At the DFT-r2SCAN level, KCuZrSe3 [Cmcm] shows a hull distance of 0.0 meV per atom, an E_coh per atom of 4.33 eV atom⁻¹ and a crystallographic density Dx of 4.90 g/cm^3.

According to r²SCAN+rVV10, BaPmAgTe3 [Cmcm] (remark: 4f levels left out) has a hull distance of 0.0 meV per atom, a crystallographic density Dx of 6.49 g/cm^3 and a ΔEf with SOC of -1.496 eV atom⁻¹.

According to r²SCAN+U, Sr3MnFeO7 [I4mm] has a hull distance of 12 meV per atom and a crystallographic density Dx of 5.48 g/cm^3.

According to r²SCAN+rVV10, CsCrSnS4 [Pm] has a hull distance of 0.0 meV per atom, an E_coh per atom of 3.92 eV atom⁻¹, a crystallographic density Dx of 3.84 g/cm^3 and a ΔEf with SOC of -1.015 eV atom⁻¹.

At the DFT-r2SCAN level, LiAgBaF6 [P312] shows a hull distance of 50 meV per atom, an E_coh per atom of 3.93 eV atom⁻¹ and a crystallographic density Dx of 4.30 g/cm^3.

At the DFT-r2SCAN level, CaBiGaB2O7 [Cmm2] shows a hull distance of 2 meV per atom, an E_coh per atom of 5.71 eV atom⁻¹, a crystallographic density Dx of 5.70 g/cm^3 and a ΔEf with SOC of -2.378 eV atom⁻¹.

According to r²SCAN+rVV10, Tl3Bi3USe8 [R-3m] has a hull distance of 14 meV per atom, an E_coh per atom of 3.52 eV atom⁻¹, a crystallographic density Dx of 7.51 g/cm^3 and a ΔEf with SOC of -0.609 eV atom⁻¹.

According to DFT-r2SCAN, RaTa2O6 [Pbam] has a hull distance of 0.0 meV per atom, an E_coh per atom of 7.07 eV atom⁻¹, a crystallographic density Dx of 8.88 g/cm^3 and a ΔEf with SOC of -3.239 eV atom⁻¹.

At the r²SCAN+rVV10 level, C18H20N4O8 [P-1] shows a hull distance of 185 meV per atom, an E_coh per atom of 4.95 eV atom⁻¹ and a crystallographic density Dx of 1.55 g/cm^3.

At the r²SCAN+rVV10 level, Cs2HgPtCl6 [I4/mmm] shows a hull distance of 31 meV per atom, an E_coh per atom of 3.07 eV atom⁻¹, a crystallographic density Dx of 4.93 g/cm^3 and a ΔEf with SOC of -1.432 eV atom⁻¹.

According to DFT-r2SCAN, Ag2SeCl [P21/c] has a hull distance of 14 meV per atom, an E_coh per atom of 2.76 eV atom⁻¹ and a crystallographic density Dx of 6.13 g/cm^3.

According to DFT-r2SCAN, Na2Zr4(AsO4)3(PO4)3 [R32] has a hull distance of 5 meV per atom, an E_coh per atom of 5.71 eV atom⁻¹ and a crystallographic density Dx of 3.43 g/cm^3.

At the r²SCAN+rVV10 level, Fr3HI2 [P-3m1] shows a hull distance of 64 meV per atom, a crystallographic density Dx of 5.12 g/cm^3 and a ΔEf with SOC of -1.168 eV atom⁻¹.

At the r²SCAN+rVV10 level, Li3Ho2YTe6 [C2/m] (remark: 4f levels left out) shows a hull distance of 0.0 meV per atom, a crystallographic density Dx of 5.93 g/cm^3 and a ΔEf with SOC of -1.509 eV atom⁻¹.

According to DFT-r2SCAN, KCu2(SeO4)2(OH)2 [C2/m] has a hull distance of 61 meV per atom, an E_coh per atom of 3.63 eV atom⁻¹ and a crystallographic density Dx of 3.13 g/cm^3.

According to DFT-r2SCAN, Cd2UWO8 [Cmmm] has a hull distance of 64 meV per atom, an E_coh per atom of 5.49 eV atom⁻¹, a crystallographic density Dx of 7.94 g/cm^3 and a ΔEf with SOC of -2.315 eV atom⁻¹.